Simulation summary

Task: estimate the LDA result for TiAl5 (R-3c, no. 167).
Answer: unit cell volume (hexagonal axes, Z = 6) 561.6 Å³

Q: What does MACE-MPA-0 (machine-learned potential) give for GaAl5N3As3 (P3m1, no. 156)?
A: The unit cell volume (Z = 1) is 192.3 Å³.

Q: What does r²SCAN give for SrCu(HF2)F4 (P-1)?
A: The unit cell volume is 110.8 Å³ and the number of atoms in the cell is 9.

Q: What does HSE give for Cu2SnSb (R-3m, no. 166)?
A: The unit cell volume (hexagonal axes) is 238.4 Å³ and the number of atoms in the cell is 12.

Q: What does r2SCANh give for rhombohedral LaGaO3 (R-3c, no. 167)?
A: The unit cell volume (hexagonal axes) is 351.0 Å³, the number of formula units Z is 6 and the volume per atom is 11.70 Å³.

Task: estimate the GGA-PBEsol result for Rb2PdO2 (Cmc21, no. 36).
Answer: unit cell volume (Z = 4) 359.0 Å³

Task: estimate the PBE+D3(BJ) result for HfTiF8 (P2, no. 3).
Answer: unit cell volume 146.6 Å³ and number of atoms in the cell 10

Q: What does GGA-PBEsol give for Ra2YBiO6 (C2/m, no. 12)?
A: The unit cell volume is 322.3 Å³ and the number of formula units Z is 2.

Q: What does r²SCAN give for LaPt2Au4 (I4/mmm, no. 139)?
A: The unit cell volume is 268.2 Å³ and the number of atoms in the cell is 14.

Task: estimate the r²SCAN result for Cd4TeSe2S (P-42m, no. 111).
Answer: unit cell volume 235.9 Å³ and number of atoms in the cell 8

Task: estimate the r²SCAN result for KNaO (Fddd, no. 70).
Answer: unit cell volume 854.4 Å³ and number of formula units Z 16

Task: estimate the r²SCAN result for SrCuC (Pmmn).
Answer: unit cell volume (Z = 6) 359.1 Å³

Task: estimate the GGA-PBEsol result for Ba2La4As3N2 (I4/mmm, no. 139).
Answer: unit cell volume (Z = 2) 600.9 Å³ and volume per atom 27.31 Å³

Task: estimate the r²SCAN result for Sc6FeZn5 (Immm, no. 71).
Answer: unit cell volume (24 atoms) 427.6 Å³

Task: estimate the r2SCAN+rVV10 result for Sn4W7S14Cl8 (P3, no. 143).
Answer: unit cell volume 771.9 Å³ and number of formula units Z 1

Task: estimate the PBE+D3(BJ) result for GaAlPSb (P3m1, no. 156).
Answer: unit cell volume 97.12 Å³ and number of atoms in the cell 4

Q: What does r²SCAN give for SrZnF4 (I41/a)?
A: The unit cell volume (24 atoms) is 344.6 Å³ and the volume per atom is 14.36 Å³.

Task: estimate the SCAN+rVV10 result for ZnHg2SeTe2 (P3m1).
Answer: unit cell volume 180.9 Å³ and number of atoms in the cell 6

Q: What does r²SCAN give for Zr6CoSi2 (P-62m, no. 189)?
A: The unit cell volume (9 atoms) is 172.7 Å³.

Task: estimate the GGA-PBEsol result for Cd5STe4 (R-3m).
Answer: unit cell volume (hexagonal axes) 766.8 Å³ and number of atoms in the cell 30

Task: estimate the r²SCAN result for TaPt2S4Te2 (C2/m, no. 12).
Answer: unit cell volume 428.5 Å³ and number of atoms in the cell 18

Task: estimate the MACE-MPA-0 (machine-learned potential) result for Sn (Fm-3m, no. 225).
Answer: unit cell volume 109.9 Å³ and number of atoms in the cell 4

Q: What does GGA-PBE give for Y7FeGe (Immm, no. 71)?
A: The unit cell volume (Z = 4) is 1009 Å³.

Q: What does GGA-PBEsol give for Na2CdSnCl6 (R3, no. 146)?
A: The unit cell volume (hexagonal axes, Z = 3) is 772.3 Å³.